Simulation summary

| formula | space group | functional | Sr-site Vzz [×10²¹ V/m²] | EFG asymmetry parameter η at the Sr site | absolute value of eQV_zz/h at the strontium nucleus [MHz] | highest zero-field quadrupole resonance frequency of the Sr nuclei [MHz] | Mn-site Vzz [×10²¹ V/m²] | EFG asymmetry parameter η at the Mn site |
|---|---|---|---|---|---|---|---|---|
| Mn₂SrC₂ | I4/mmm, no. 139 | r2SCAN meta-GGA | -8.23 | 0.00 | 60.7 | 10.1 | 6.10 | 0.00 |